H4CdZnO4 (P2/m); rev-vdW-DF2; volume of the conventional unit cell 91.02 Å³; number of formula units Z 1
CrO6Sr2W (I4/mmm); r2SCAN+U; unit cell volume 243.2 Å³; number of formula units Z 2
CuSe2Y (R-3m); optPBE-vdW; cell volume V (hexagonal axes) 355.7 Å³; number of atoms in the cell 12; volume per atom 29.64 Å³
FeSb2F8 (C2/m); PET-OMat-S (machine-learned potential); cell volume (22 atoms) 347.1 Å³